DFT results

* rhombohedral In5N2P2Sb (R3m): BEEF-vdW unit-cell volume (hexagonal axes) 723.1 Å³, number of atoms in the cell 30, volume per atom 24.10 Å³
* monoclinic LiLuW2O8 (P2/c): r2SCAN+rVV10 cell volume V 282.2 Å³, number of formula units Z 2, volume per atom 11.76 Å³
* orthorhombic TiV2Ta3Ge3 (Amm2): DFT (PBEsol) cell volume (18 atoms) 276.0 Å³
* hexagonal Ta2VN3 (P-6): PET-OMat-S (machine-learned potential) cell volume V (Z = 1) 65.02 Å³
* ScCoCuIn (F-43m): DFT (r2SCAN) unit cell volume (Z = 4) 256.0 Å³
* rhombohedral VIn3Ga (R-3m): DFT (r2SCAN) unit cell volume (hexagonal axes) 354.6 Å³, number of atoms in the cell 15, volume per atom 23.64 Å³
* trigonal KLuMo2O8 (P-3m1): DFT (r2SCAN) cell volume V (12 atoms) 219.6 Å³
* monoclinic MgCu2SnSSe3 (Cm): SOGGA11-X cell volume 380.5 Å³, number of formula units Z 2, volume per atom 23.78 Å³
* orthorhombic Ra2BaLaPd4 (Pmm2): DFT (r2SCAN) unit cell volume (8 atoms) 248.1 Å³
* cubic ScSi2 (Fm-3m): PET-OMat-S (machine-learned potential) unit-cell volume (12 atoms) 243.8 Å³, volume per atom 20.32 Å³
* cubic Ag2CuIn (F-43m): DFT (PBEsol) cell volume V 264.1 Å³, number of atoms in the cell 16
* Nb3Mo (Fmmm): PET-OMAD-S (machine-learned potential) cell volume 540.3 Å³, number of formula units Z 8
* tetragonal Hf2ZrPd (P4/mmm): DFT (r2SCAN) volume of the unit cell (Z = 1) 80.72 Å³, volume per atom 20.18 Å³
* Mg2CdPAs (P3m1): PET-OMAD-S (machine-learned potential) unit cell volume (5 atoms) 102.2 Å³
* Ba3SSe2 (P-3m1): hybrid DFT (HSE06) unit cell volume (Z = 1) 211.6 Å³
* TiCu3Al8 (C222): DFT (PBEsol) cell volume V 373.7 Å³, number of formula units Z 2, volume per atom 15.57 Å³
* tetragonal BaRuIrAs2 (I-4m2): HISS conventional cell volume 211.6 Å³, number of atoms in the cell 10
* orthorhombic TaTi3SiC2 (Cmcm): DFT (PBEsol) unit cell volume (28 atoms) 352.4 Å³, volume per atom 12.59 Å³
* cubic TiAgZn2 (Fm-3m): hybrid DFT (HSE06) volume of the conventional unit cell 247.4 Å³, number of formula units Z 4, volume per atom 15.46 Å³
* LaAu5O8 (I-4): DFT (r2SCAN) unit cell volume 385.6 Å³, number of formula units Z 2, volume per atom 13.77 Å³
* orthorhombic CrVI4 (Imma): r2SCAN+rVV10 volume of the unit cell 776.4 Å³, number of atoms in the cell 24
* tetragonal Hf2TiSiO8 (I-4m2): DFT (PBEsol) unit-cell volume 275.5 Å³, number of formula units Z 2, volume per atom 11.48 Å³
* delta-LiAlO2: DFT (r2SCAN) volume of the unit cell (16 atoms) 123.6 Å³, volume per atom 7.722 Å³
* hexagonal Zr2FeIn3 (P6_3/mmc): DFT (r2SCAN) (remark: not the ground state; doubtful) unit cell volume (12 atoms) 245.4 Å³